According to r²SCAN, the La-Pd-Sn compound La2PdSn2 in C2/m, #12 has an electric field gradient Vzz at Pd of 13.9 ×10²¹ V/m², a Pd-site field-gradient asymmetry parameter of 0.08, an absolute value of eQV_zz/h at the palladium nucleus of 222 MHz and a highest nuclear quadrupole resonance frequency of palladium of 66.5 MHz.
According to r²SCAN, CaPtTeO6 in P-31c, #163 has an electric field gradient Vzz at Ca of -1.65 ×10²¹ V/m², a Ca-site field-gradient asymmetry parameter of 0.00, an absolute value of eQV_zz/h at the calcium nucleus of 1.62 MHz, a highest nuclear quadrupole resonance frequency of calcium of 0.348 MHz, an electric field gradient Vzz at Te of 7.32 ×10²¹ V/m² and a Te-site field-gradient asymmetry parameter of 0.00.
According to r2SCAN+rVV10, Y4GeTe4 in C2/m, #12 has an electric field gradient Vzz at Ge of 0.33 ×10²¹ V/m², a Ge-site field-gradient asymmetry parameter of 0.14, an absolute value of eQV_zz/h at the germanium nucleus of 1.57 MHz and a highest nuclear quadrupole resonance frequency of germanium of 0.262 MHz.
According to r²SCAN, the Sc-Ir-Ag-Ga compound Sc2IrAgGa4 in Amm2, #38 has an electric field gradient Vzz at Ag of 6.28 ×10²¹ V/m² and an Ag-site field-gradient asymmetry parameter of 0.31.
According to r2SCAN+U, Tl2UF7 in C2/c has an electric field gradient Vzz at Tl of 3.61 ×10²¹ V/m² and a Tl-site field-gradient asymmetry parameter of 0.17.
According to r²SCAN, Ca2Pt3Ge2 (calcium platinum germanide) in C2/m, #12 has an electric field gradient Vzz at Ca of 1.63 ×10²¹ V/m², a Ca-site field-gradient asymmetry parameter of 0.38, an absolute value of eQV_zz/h at the calcium nucleus of 1.61 MHz, a highest nuclear quadrupole resonance frequency of calcium of 0.339 MHz and an electric field gradient Vzz at Ge of -2.82 ×10²¹ V/m².
At the r²SCAN level, the Ti-Co-Al compound Ti2Co4Al3 in P-3m1, #164 shows an electric field gradient Vzz at Ti of 1.17 ×10²¹ V/m², a Ti-site field-gradient asymmetry parameter of 0.00, an absolute value of eQV_zz/h at the titanium nucleus of 7.01 MHz and a highest nuclear quadrupole resonance frequency of titanium of 1.50 MHz.
According to r²SCAN, Ba6AgAu2P (barium silver gold phosphide) in R3, #146 has an electric field gradient Vzz at Ag of 0.03 ×10²¹ V/m², an electric field gradient Vzz at P of -0.43 ×10²¹ V/m² and a P-site field-gradient asymmetry parameter of 0.00.
At the r2SCAN+U level, BiCu2F8 (bismuth copper fluoride) in I222, #23 shows an electric field gradient Vzz at Bi of 13.0 ×10²¹ V/m², a Bi-site field-gradient asymmetry parameter of 0.99, an absolute value of eQV_zz/h at the bismuth nucleus of 133 MHz, a highest nuclear quadrupole resonance frequency of bismuth of 20.3 MHz, an electric field gradient Vzz at Cu of -19.4 ×10²¹ V/m² and a Cu-site field-gradient asymmetry parameter of 0.05.
According to r²SCAN, the Zr-Mo-Al compound ZrMoAl in Imma, #74 has an electric field gradient Vzz at Zr of -3.18 ×10²¹ V/m², a Zr-site field-gradient asymmetry parameter of 0.55, an absolute value of eQV_zz/h at the zirconium nucleus of 13.5 MHz, a highest nuclear quadrupole resonance frequency of zirconium of 3.85 MHz, an electric field gradient Vzz at Mo of 5.02 ×10²¹ V/m² and a Mo-site field-gradient asymmetry parameter of 0.31.
According to r²SCAN, the Np-Pd-Au compound NpPd2Au3 in Imm2, #44 has an electric field gradient Vzz at Pd of -11.1 ×10²¹ V/m², a Pd-site field-gradient asymmetry parameter of 0.04, an absolute value of eQV_zz/h at the palladium nucleus of 177 MHz and a highest nuclear quadrupole resonance frequency of palladium of 52.9 MHz.
According to r²SCAN, Hf6NiP2 (hafnium nickel phosphide) in P-62m, #189 has an electric field gradient Vzz at Ni of 6.85 ×10²¹ V/m², a Ni-site field-gradient asymmetry parameter of 0.00, an absolute value of eQV_zz/h at the nickel nucleus of 26.8 MHz, a highest nuclear quadrupole resonance frequency of nickel of 13.4 MHz, an electric field gradient Vzz at P of -0.69 ×10²¹ V/m² and a P-site field-gradient asymmetry parameter of 0.00.
At the r²SCAN level, Pd4AuIn in C2/m shows an electric field gradient Vzz at In of 4.49 ×10²¹ V/m², an In-site field-gradient asymmetry parameter of 0.13, an absolute value of eQV_zz/h at the indium nucleus of 83.8 MHz and a highest nuclear quadrupole resonance frequency of indium of 13.9 MHz.
According to r²SCAN, SrCoOSe in P6_3mc, #186 has an electric field gradient Vzz at Se of -6.08 ×10²¹ V/m² and a Se-site field-gradient asymmetry parameter of 0.12.
At the r²SCAN level, the La-Au-Ga compound LaAu2Ga2 in P4/nmm, #129 shows an electric field gradient Vzz at La of 4.73 ×10²¹ V/m², a La-site field-gradient asymmetry parameter of 0.00, an absolute value of eQV_zz/h at the lanthanum nucleus of 23.6 MHz and a highest nuclear quadrupole resonance frequency of lanthanum of 5.05 MHz.
According to r²SCAN, the Sr-Ag-Au-Zn compound SrAgAu2Zn in I-4m2, #119 has an electric field gradient Vzz at Zn of -0.36 ×10²¹ V/m², a Zn-site field-gradient asymmetry parameter of 0.00, an absolute value of eQV_zz/h at the zinc nucleus of 1.05 MHz and a highest nuclear quadrupole resonance frequency of zinc of 0.315 MHz.
At the r2SCAN+rVV10 level, KCd2Cl5 (potassium cadmium chloride) in Cmcm, #63 shows an electric field gradient Vzz at K of -1.10 ×10²¹ V/m², a K-site field-gradient asymmetry parameter of 0.08, an absolute value of eQV_zz/h at the potassium nucleus of 1.60 MHz, a highest nuclear quadrupole resonance frequency of potassium of 0.801 MHz, an electric field gradient Vzz at Cd of 6.24 ×10²¹ V/m² and a Cd-site field-gradient asymmetry parameter of 0.25.
At the r²SCAN level, the Ir-Cu-Ga compound IrCu2Ga8 in C2/m, #12 shows an electric field gradient Vzz at Cu of -0.22 ×10²¹ V/m², an absolute value of eQV_zz/h at the copper nucleus of 1.16 MHz and a highest nuclear quadrupole resonance frequency of copper of 0.628 MHz.
At the r²SCAN level, the La-Ni-Sn compound La12Ni6Sn in Im-3, #204 shows an electric field gradient Vzz at La of -5.44 ×10²¹ V/m², a La-site field-gradient asymmetry parameter of 0.70, an absolute value of eQV_zz/h at the lanthanum nucleus of 27.1 MHz, a highest nuclear quadrupole resonance frequency of lanthanum of 5.50 MHz, an electric field gradient Vzz at Ni of 6.98 ×10²¹ V/m² and a Ni-site field-gradient asymmetry parameter of 0.50.
At the r²SCAN level, TbRhGe2 (terbium rhodium germanide) in Immm, #71 shows an electric field gradient Vzz at Rh of -6.82 ×10²¹ V/m² and a Rh-site field-gradient asymmetry parameter of 0.79.
At the r2SCAN+rVV10 level, W3(PO4)2(P2O7)3 in P-3c1, #165 shows an electric field gradient Vzz at W of 12.3 ×10²¹ V/m² and a W-site field-gradient asymmetry parameter of 0.26.
At the r2SCAN+rVV10 level, In3Sn3Se8 (indium tin selenide) in R-3m, #166 shows an electric field gradient Vzz at Sn of 2.30 ×10²¹ V/m² and a Sn-site field-gradient asymmetry parameter of 0.57.
According to r2SCAN+rVV10, V(SO4)F3 in Pbcn, #60 has an electric field gradient Vzz at V of 12.7 ×10²¹ V/m², a V-site field-gradient asymmetry parameter of 0.39, an absolute value of eQV_zz/h at the vanadium nucleus of 16.0 MHz, a highest nuclear quadrupole resonance frequency of vanadium of 3.37 MHz, an electric field gradient Vzz at S of -8.71 ×10²¹ V/m² and a S-site field-gradient asymmetry parameter of 0.56.
According to r²SCAN, the Sc-Be compound ScBe5 in P6/mmm, #191 has an electric field gradient Vzz at Sc of 1.06 ×10²¹ V/m², a Sc-site field-gradient asymmetry parameter of 0.00, an absolute value of eQV_zz/h at the scandium nucleus of 5.65 MHz and a highest nuclear quadrupole resonance frequency of scandium of 1.21 MHz.
According to r²SCAN, the Cu-Pd-Sn compound Cu2PdSn in Pmmn, #59 has an electric field gradient Vzz at Cu of 1.25 ×10²¹ V/m², a Cu-site field-gradient asymmetry parameter of 0.90, an absolute value of eQV_zz/h at the copper nucleus of 6.64 MHz, a highest nuclear quadrupole resonance frequency of copper of 3.74 MHz, an electric field gradient Vzz at Pd of -3.22 ×10²¹ V/m² and a Pd-site field-gradient asymmetry parameter of 0.34.
At the r²SCAN level, FeCo2SnN in P4/mmm shows an electric field gradient Vzz at Sn of 2.32 ×10²¹ V/m², a Sn-site field-gradient asymmetry parameter of 0.00, an electric field gradient Vzz at N of -0.51 ×10²¹ V/m², a N-site field-gradient asymmetry parameter of 0.00, an absolute value of eQV_zz/h at the nitrogen nucleus of 0.253 MHz and a highest nuclear quadrupole resonance frequency of nitrogen of 0.190 MHz.
At the r²SCAN level, the Hf-Pt-Au-Zn compound Hf3Pt2AuZn3 in P-62m, #189 shows an electric field gradient Vzz at Zn of 3.08 ×10²¹ V/m² and a Zn-site field-gradient asymmetry parameter of 0.92.
According to r²SCAN, the Nb-Ru compound Nb8Ru in I4/mmm, #139 has an electric field gradient Vzz at Ru of 6.96 ×10²¹ V/m², a Ru-site field-gradient asymmetry parameter of 0.00, an absolute value of eQV_zz/h at the ruthenium nucleus of 77.5 MHz and a highest nuclear quadrupole resonance frequency of ruthenium of 23.2 MHz.
According to r²SCAN, SrNiSiN in P4/nmm has an electric field gradient Vzz at Sr of 4.74 ×10²¹ V/m², a Sr-site field-gradient asymmetry parameter of 0.00, an absolute value of eQV_zz/h at the strontium nucleus of 35.0 MHz, a highest nuclear quadrupole resonance frequency of strontium of 5.83 MHz, an electric field gradient Vzz at Ni of -3.09 ×10²¹ V/m² and a Ni-site field-gradient asymmetry parameter of 0.00.
At the r²SCAN level, Y2NbRu5Si2 (yttrium niobium ruthenium silicide) in P4/mbm, #127 shows an electric field gradient Vzz at Y of 9.00 ×10²¹ V/m², an Y-site field-gradient asymmetry parameter of 0.58, an electric field gradient Vzz at Nb of -1.76 ×10²¹ V/m², a Nb-site field-gradient asymmetry parameter of 0.00, an absolute value of eQV_zz/h at the niobium nucleus of 13.6 MHz and a highest nuclear quadrupole resonance frequency of niobium of 2.26 MHz.
At the r2SCAN+rVV10 level, Sr2CaAg3Bi4 in P-4m2 shows an electric field gradient Vzz at Sr of 1.28 ×10²¹ V/m², a Sr-site field-gradient asymmetry parameter of 0.67, an absolute value of eQV_zz/h at the strontium nucleus of 9.42 MHz, a highest nuclear quadrupole resonance frequency of strontium of 1.51 MHz, an electric field gradient Vzz at Ca of -0.85 ×10²¹ V/m² and a Ca-site field-gradient asymmetry parameter of 0.00.
At the r²SCAN level, Ni12Al3Si (nickel aluminum silicide) in P4/mmm, #123 shows an electric field gradient Vzz at Si of -0.01 ×10²¹ V/m².